DFT results

* Sr4GeSeI2 (P2/m): PBEsol volume 35 Å^3/atom
* Mg2Rh4GaSn (P4/mmm): r²SCAN ε$_2$ at 0.5 eV excluding the intraband (Drude) term 15, ε$_2$ at 0.75 eV excluding the intraband (Drude) term 18, ε$_2$ at 1 eV excluding the intraband (Drude) term 23, ε$_2$ at 1.25 eV excluding the intraband (Drude) term 26, ε$_2$ at 1.5 eV excluding the intraband (Drude) term 23, ε$_2$ at 2 eV excluding the intraband (Drude) term 18